r2SCAN and HSE06 run on Sr₂RhRuO₈ (P1) finished: maximum e_33 over all directions = 1.42 C m⁻², maximum d_33 over all directions = 16.9 pC/N, largest shear piezoelectric modulus d = 30.9 pC/N, magnitude of the hydrostatic piezoelectric coefficient d_h = 3.1 pC/N, largest longitudinal piezoelectric voltage constant = 94.5 mV m/N, maximum piezoelectric coupling k² for the thickness mode = 7.0 %
r2SCAN+U and HSE06 run on MnAl₂TiO₆ (R3) finished: maximum e_33 over all directions = 1.11 C m⁻², maximum d_33 over all directions = 3.7 pC/N, largest shear piezoelectric modulus d = 7.9 pC/N, magnitude of the hydrostatic piezoelectric coefficient d_h = 3.0 pC/N, largest longitudinal piezoelectric voltage constant = 26.8 mV m/N, maximum piezoelectric coupling k² for the thickness mode = 2.4 %
r2SCAN+rVV10 and r2SCAN run on Na(H₃PO₄)(HSO₄) (P2₁) finished: maximum e_33 over all directions = 0.62 C m⁻², maximum d_33 over all directions = 14.3 pC/N, largest shear piezoelectric modulus d = 16.5 pC/N, magnitude of the hydrostatic piezoelectric coefficient d_h = 8.0 pC/N, largest longitudinal piezoelectric voltage constant = 263 mV m/N, maximum piezoelectric coupling k² for the thickness mode = 12.9 %
DFT-r2SCAN run on LiGaSiO4 (Pna21) finished: maximum e_33 over all directions = 0.69 C m⁻², maximum d_33 over all directions = 6.7 pC/N, largest shear piezoelectric modulus d = 9.1 pC/N, magnitude of the hydrostatic piezoelectric coefficient d_h = 1.9 pC/N, largest longitudinal piezoelectric voltage constant = 122 mV m/N, maximum piezoelectric coupling k² for the thickness mode = 7.2 %
r2SCAN+U and HSE06 run on BiNiB₃O₇ (Aem2) finished: maximum e_33 over all directions = 1.60 C m⁻², maximum d_33 over all directions = 5.0 pC/N, largest shear piezoelectric modulus d = 8.2 pC/N, magnitude of the hydrostatic piezoelectric coefficient d_h = 7.5 pC/N, largest longitudinal piezoelectric voltage constant = 41.1 mV m/N, maximum piezoelectric coupling k² for the thickness mode = 7.1 %
r2SCAN+U and HSE06 run on CuCr4TiSe8 (F-43m) finished: maximum e_33 over all directions = 0.30 C m⁻², maximum d_33 over all directions = 4.5 pC/N, largest shear piezoelectric modulus d = 7.8 pC/N, magnitude of the hydrostatic piezoelectric coefficient d_h = 0.0 pC/N, largest longitudinal piezoelectric voltage constant = 31.3 mV m/N, maximum piezoelectric coupling k² for the thickness mode = 0.5 %
r2SCAN+U and PBEsol+U run on Ba3TiMo2O9 (C2) finished: maximum e_33 over all directions = 1.30 C m⁻², maximum d_33 over all directions = 4.9 pC/N, largest shear piezoelectric modulus d = 8.7 pC/N, magnitude of the hydrostatic piezoelectric coefficient d_h = 4.4 pC/N, largest longitudinal piezoelectric voltage constant = 16.5 mV m/N, maximum piezoelectric coupling k² for the thickness mode = 1.9 %
r2SCAN+rVV10 and r2SCAN run on Ge₂TeSe (Pmc2₁) finished: maximum e_33 over all directions = 2.99 C m⁻², maximum d_33 over all directions = 153 pC/N, largest shear piezoelectric modulus d = 409 pC/N, magnitude of the hydrostatic piezoelectric coefficient d_h = 3.8 pC/N, largest longitudinal piezoelectric voltage constant = 90.5 mV m/N, maximum piezoelectric coupling k² for the thickness mode = 13.2 %
DFT-r2SCAN run on Cu₂MgSiSe₄ (Pmn2₁) finished: maximum e_33 over all directions = 0.23 C m⁻², maximum d_33 over all directions = 3.0 pC/N, largest shear piezoelectric modulus d = 4.1 pC/N, magnitude of the hydrostatic piezoelectric coefficient d_h = 0.2 pC/N, largest longitudinal piezoelectric voltage constant = 35.7 mV m/N, maximum piezoelectric coupling k² for the thickness mode = 0.5 %
r2SCAN+rVV10 and r2SCAN run on BaCu₂SnSeS₃ (P1) finished: maximum e_33 over all directions = 0.35 C m⁻², maximum d_33 over all directions = 7.8 pC/N, largest shear piezoelectric modulus d = 17.1 pC/N, magnitude of the hydrostatic piezoelectric coefficient d_h = 1.7 pC/N, largest longitudinal piezoelectric voltage constant = 83.7 mV m/N, maximum piezoelectric coupling k² for the thickness mode = 1.4 %